PET-MAD-S 1.6 (machine-learned potential) gives Hg2ZnSTe2 (space group P3m1) a unit cell volume of 179.1 Å³, a number of atoms in the cell of 6 and a volume per atom of 29.85 Å³.

r2SCAN gives ZrCuAs2 (space group I4/mmm) a cell volume (Z = 4) of 271.8 Å³.